Calculated properties

compound  space group  functional  unit cell volume [Å³]  number of atoms in the cell  volume per atom [Å³]
tetragonal ordered Zn$_{0.2}$Cd$_{0.8}$Se  No. 82  PBEsol  536.9  20  26.85